PBE0@PBE predicts that Ga3P2As (I-4m2, #119) has a calculated minimum direct energy gap of 2.823 eV.